formula	symmetry	theory	remark	result
MnP-type nickel germanide	-	MACE-MPA-0 (machine-learned potential)	-	unit cell volume (8 atoms) 109.7 Å³
sulvanite-type copper tantalum sulfide	-	PET-OMAD-S (machine-learned potential)	-	unit cell volume 160.4 Å³; number of formula units Z 1; volume per atom 20.05 Å³
tetragonal LiFeCr$_2$O$_8$	#81	r2SCAN+U	-	unit cell volume 238.4 Å³; number of atoms in the cell 12; volume per atom 19.87 Å³
tetragonal Ta$_2$Nb$_2$Fe	#139	PET-OMat-S (machine-learned potential)	-	unit cell volume 167.1 Å³; number of atoms in the cell 10
Pb2ZrSnO6	R3m	revPBE	-	unit cell volume (hexagonal axes) 453.4 Å³; number of atoms in the cell 30
tetragonal BaRu$_2$SiP	#107	OFR2	-	unit cell volume 196.5 Å³; number of atoms in the cell 10
AgAl	Pm	N12	-	unit cell volume (8 atoms) 131.4 Å³
Ti2Rh2BiAs	P-4m2	hybrid DFT (HSE06)	-	unit cell volume 108.9 Å³; number of atoms in the cell 6
rhombohedral CsKScInCl$_6$	#146	DFT-PBEsol	-	unit cell volume (hexagonal axes, 30 atoms) 928.1 Å³
Mo2OsB2	Pnnm	DFT (r2SCAN)	-	unit cell volume (Z = 4) 221.8 Å³
orthorhombic SnS (tin(II) sulfide)	#31	r2SCAN+rVV10	doubtful: it relaxed to a cell whose proportions differ from the given one's by over 8%	unit cell volume (4 atoms) 105.4 Å³
Ni11SbAs2	Amm2	DFT-PBE	-	unit cell volume 329.8 Å³; number of atoms in the cell 28
monoclinic La$_6$NO$_5$	#12	DFT (r2SCAN)	-	unit cell volume (24 atoms) 414.9 Å³
tetragonal Cs$_2$KCeI$_6$	#87	r2SCAN+U	-	unit cell volume 1039 Å³; number of atoms in the cell 20; volume per atom 51.95 Å³
antiperovskite Sr$_3$SnO	#221	DFT-PBEsol	-	unit cell volume 132.6 Å³; number of formula units Z 1
hexagonal MoPdP$_2$	#194	DFT (r2SCAN)	-	unit cell volume 120.5 Å³; number of atoms in the cell 8
orthorhombic VGa$_2$	#70	DFT-PBEsol	-	unit cell volume (48 atoms) 791.6 Å³
L12 Pt$_3$Cd	-	SG4	-	unit cell volume 62.92 Å³; number of atoms in the cell 4
marshite (copper iodide)	-	HSEsol	-	unit cell volume (Z = 4) 215.1 Å³
cubic FeGa$_4$	#229	DFT (r2SCAN)	-	unit cell volume (10 atoms) 170.3 Å³
La24Al7MoO48	Cm	DFT-PBEsol	-	unit cell volume (Z = 2) 2450 Å³
trigonal Rb$_2$PtC$_2$	#164	AM05	-	unit cell volume (Z = 1) 131.8 Å³; volume per atom 26.36 Å³
PbTi2SnO6	P4/mmm	SevenNet-l3i5 (machine-learned potential)	-	unit cell volume 124.6 Å³; number of formula units Z 1; volume per atom 12.46 Å³
TaSiC2	R3m	PET-MAD-S 1.6 (machine-learned potential)	-	unit cell volume (hexagonal axes, Z = 3) 146.5 Å³; volume per atom 12.21 Å³
orthorhombic RbK2F3	Immm	PET-MAD-S 1.6 (machine-learned potential)	-	unit cell volume (Z = 2) 251.5 Å³
tetragonal Ge$_3$C	#115	MACE-MPA-0 (machine-learned potential)	-	unit cell volume 66.77 Å³; number of formula units Z 1
hexagonal Sc$_3$RuGa$_2$Al$_3$	#189	N12	-	unit cell volume (9 atoms) 154.5 Å³
tetragonal Sr$_2$Pd$_2$Ag	#127	DFT-PBEsol	-	unit cell volume (10 atoms) 237.0 Å³; volume per atom 23.70 Å³
tetragonal Tl$_2$GeS	#122	r2SCAN+SOC	-	unit cell volume 478.7 Å³; number of atoms in the cell 16
monoclinic YSc$_2$N$_3$	#12	PET-OMat-S+D3(BJ) (machine-learned potential)	-	unit cell volume 294.7 Å³; number of formula units Z 4; volume per atom 12.28 Å³
scheelite zirconium germanate	-	PET-OMat-S (machine-learned potential)	-	unit cell volume (24 atoms) 258.1 Å³; volume per atom 10.75 Å³
hexagonal ZrCo$_6$Sn$_4$Si$_2$	#187	PET-OMat-S (machine-learned potential)	-	unit cell volume 192.9 Å³; number of atoms in the cell 13